Calculated properties

At the r2SCAN level, ScHfIn4 in F-43m, #216 shows a calculated density of 8.401 g/cc, an average nearest-neighbor distance ⟨dNN⟩ of 3.042 Å, an a of 8.142 Å and a mean bond length between the In site and its 6 nearest neighbours of 2.879 Å.

According to r2SCAN, K3NpO4 in P2/c, #13 has a m(Np) of 1.78 μ_B.

According to r2SCAN, Co4NiCu in P3m1, #156 has a density of states within about 0.4 eV of the Fermi energy of 0.706 states/eV per atom, a spin polarization P close to the Fermi level of -61.80 % and a maximum spin magnetic moment on a single atom of 1.889 μ_B.

According to r2SCAN+U+rVV10, NaTlV2Cl8 in R-3, #148 has a formation energy per atom of -1.5 eV/atom.